First-principles data

As2CdGe (space group No. 43)
functional: DFT (r2SCAN)
volume of the unit cell: 809.6 Å³
number of atoms in the cell: 32

cubic perovskite CaNbO3 (space group Pm-3m)
functional: DFT-PBEsol
conventional cell volume (5 atoms): 63.06 Å³
volume per atom: 12.61 Å³